First-principles data

1. ScRh<sub>3</sub>Si<sub>7</sub> (space group R-3c), neutral Rh vacancy defect (v<sub>Rh</sub>), Rh-rich limit: r2SCAN meta-GGA formation energy without structural relaxation 4.72 eV, net moment change 0.0 μ_B
2. Cs<sub>2</sub>Cu<sub>3</sub>TiF<sub>12</sub> (space group P2<sub>1</sub>/c): r2SCAN+U absolute value of eQV_zz/h at the titanium nucleus 4.77 MHz, highest nuclear quadrupole resonance frequency of titanium 1.01 MHz